Computed values

HSE06 gives PbRuTeO6 (space group P312, no. 149) a calculated direct band gap of 1.99 eV.
HSE06 predicts that CuGaGeTe4 (space group I-4, no. 82) has a calculated direct band gap of 1.26 eV, a calculated band gap with SOC of 0.53 eV and a calculated spin-orbit-corrected direct band-gap energy of 0.96 eV.
r2SCAN predicts that SrPtO3 (space group P63mc) has a calculated direct band gap of 2.41 eV and a calculated band gap with SOC of 2.18 eV.
r2SCAN predicts that ruarsite (RuAsS) (space group P21/c) has a calculated direct band gap of 1.31 eV.
HSE06 predicts that chalcopyrite CdSiP2 has a calculated direct band gap of 1.98 eV and a calculated band gap with SOC of 1.97 eV. In experiments on it, the smallest direct gap is 2.75 eV (chalcopyrite, 300 K, A, B, C transitions unresolved, electroreflectance) and the band gap is 2.25 eV.
HSE06 predicts that CsNaRe2O8 (space group P-3m1) has a calculated direct band gap of 6.05 eV, a calculated band gap with SOC of 6.01 eV and a calculated spin-orbit-corrected direct band-gap energy of 6.03 eV.
HSE06 predicts that C19H13CoNO5 (space group C2/c) has a calculated direct band gap of 2.94 eV.
r2SCAN+rVV10 predicts that Bi2TeSeI2 (space group Pm) has a calculated direct band gap of 1.71 eV and a calculated band gap with SOC of 0.61 eV.
HSE06 predicts that CeLuCu2O2Te2 (space group P4mm, no. 99) has a calculated direct band gap of 2.22 eV.
HSE06 predicts that BeIn2Cl4 (space group I-42m, no. 121) has a calculated direct band gap of 0.58 eV and a calculated band gap with SOC of 0.60 eV.
HSE06 predicts that MgFeAlO4 (space group P4122, no. 91) has a calculated direct band gap of 3.54 eV.
HSE06 predicts that Cs2K2Au2O (space group C2/m, no. 12) has a calculated direct band gap of 2.12 eV, a calculated band gap with SOC of 1.71 eV and a calculated spin-orbit-corrected direct band-gap energy of 2.06 eV.
HSE06 predicts that InI3 (space group Fddd, no. 70) has a calculated direct band gap of 2.48 eV.
r2SCAN gives Ba6Mg7F26 (space group Immm, no. 71) a calculated direct band gap of 8.07 eV.
HSE06+D3 predicts that Bi2SiS5 (space group P21/c) has a calculated direct band gap of 2.90 eV and a theoretical density of 5.01 g/cm3.
HSE06 gives SrCo(CO3)2 (space group P-1) a calculated direct band gap of 4.88 eV.